First-principles data

As2OS2 (space group P1, no. 1)
functional: rVV10
conduction-band effective mass: 0.30 mₑ

Zr6Nb2O17 (space group C2, no. 5)
functional: r2SCAN
magnetization M: 0.0 Bohr magnetons per atom

CaHgGa2Br8 (space group R-3, no. 148)
functional: r2SCAN+rVV10
Ga–Br nearest-neighbor distance: 2.26 Å
Ca–Br nearest-neighbor distance: 2.90 Å
Hg–Br nearest-neighbor distance: 3.81 Å

Ba2ZnN2 (space group I4/mmm, no. 139), barium monovacancy (VBa)
functional: r2SCAN with HSE06 band edges
remark: further charges may be stable
(2+/2-) defect level above the top of the valence band: 0.64 eV
(2+/2-) defect level below the bottom of the conduction band: 0.64 eV

MgAu3In5 (space group C2/c, no. 15)
functional: r2SCAN
ρλ along the worst axis: 15.3 ×10⁻¹⁶ Ω m²

Sr3Cu4Ge4 (space group Immm), (011) surface
functional: r2SCAN
workfunction: 2.5 eV

chalcopyrite silver selenogallate (space group I-42d, no. 122), cobalt atom occupying a gallium lattice site (CoGa)
functional: r2SCAN with HSE06 band edges
zero-phonon transition energy for electron capture by the q = 0 defect: 0.89 eV
lattice relaxation energy for electron capture by the 0 charge state: 0.12 eV
emission maximum assuming radiative electron capture by a center of charge 0: 0.77 eV
emission bandwidth at 300 K for electron capture by a center of charge 0: 0.18 eV

LaZnPO (space group R-3m, no. 166)
functional: PBEsol
lowest optical phonon frequency at Γ (imaginary shown as negative): 70.03 cm⁻¹